Simulation summary

| formula | symmetry | theory | energy above the convex hull [meV atom⁻¹] | crystal binding energy relative to isolated atoms [eV per atom] | calculated density [g/cm3] | heat of formation with spin-orbit effects included [eV per atom] |
|---|---|---|---|---|---|---|
| sodium thallium osmium oxide Na3Tl3OsO8 | C2/m | r2SCAN | 33 | 3.90 | 7.65 | -1.191 |